crystal; space group; system; functional; result
InCu2La3O9; P-3c1, No. 165; -; r2SCAN+U; "largest site-resolved magnetic moment 0.89 μB; magnetisation μ0M 0.00 T; lowest energy among non-FM spin configurations, referenced to FM -237 meV per magnetic atom"
ZnPt2Cr; I4/mmm, No. 139; -; DFT (r2SCAN); "C11 277 GPa; C12 161 GPa; C13 152 GPa; C33 281 GPa; C44 108 GPa; C66 135 GPa"
Ru2ZrSc; P4/mmm, No. 123; -; DFT (r2SCAN); "C11 336 GPa; C12 96.1 GPa; C13 92.9 GPa; C33 324 GPa; C44 62.7 GPa; C66 68.5 GPa"
C4H7CdN3O6S; P-1; -; r2SCAN+rVV10; "cadmium 4d occupation number per atom 10; centre of gravity of the occupied Cd 4d states with respect to the top of the valence band -6.61 eV; carbon 2p occupation number per atom 2.1; centre of gravity of the occupied C 2p states with respect to the top of the valence band -6.52 eV; oxygen 2p occupation number per atom 4.8; centre of gravity of the occupied O 2p states with respect to the top of the valence band -4.12 eV"
GaTlSiF6; P3m1, No. 156; -; r2SCAN + spin-orbit coupling; "hole-band spin splitting 5 meV; conduction-electron spin splitting 480 meV"
NaSi3BO8; P-1, No. 2; at 600 K; DFT (r2SCAN); "κL along a 2.6 W/mK; lattice thermal conductivity along the b axis 2.4 W/mK; κL,c 2.3 W/mK"
CsAs3O8; C2/c, No. 15; -; hybrid DFT (HSE06); computed E_gap 4.69 eV
Sr4P2O(001) with a Ti(10-10) overlayer, coincidence cell 2; -; -; r2SCAN+rVV10; "shortest interatomic distance across the interface 2.54 Å; interface dipole (ID) 2.15 eV"